Computed values

r²SCAN gives CuMoO4 (copper molybdate) in P-1, triclinic an elastic modulus c45 of 4.0 GPa, an elastic modulus c46 of 2.7 GPa and an elastic modulus c56 of 8.5 GPa.
r²SCAN predicts that SrIrPdGa2 in P4/nmm has an elastic modulus c11 of 151 GPa, an elastic modulus c12 of 65.1 GPa, an elastic modulus c13 of 80.9 GPa, an elastic modulus c33 of 130 GPa, an elastic modulus c44 of 35.0 GPa and an elastic modulus c66 of 35.1 GPa.